First-principles data

crystal; space group; theory; result
LuNiSi2; Cmcm; PBEsol+DMFT; electronic specific heat coefficient 5.904 mJ/(mol K²)
As1 La4 N2; #63; r²SCAN; "E_above_hull 61 meV per atom; cohesive energy per atom 5.38 eV atom⁻¹; total DOS at the Fermi energy 0.49 per eV per atom; bare electronic specific heat coefficient γ 8.12 mJ/(mol K²); ρ 6.78 g/cm3"
C4 Hf3 Mo1; #221; r²SCAN; "min. optical phonon freq. at Γ (imag. as negative) 142.3 cm⁻¹; mean linear thermal expansivity at room temperature 7.665 10⁻⁶/K; heat-capacity-weighted average of the mode Grüneisen parameters at room temperature 2.345; isobaric heat capacity at room temperature 155.60 J/(mol K); 298.15 K entropy 166.48 J/(mol K)"
Cr3Si-type Mo₃Sn; -; PBEsol+DMFT; electronic specific heat coefficient 6.388 mJ/(mol K²)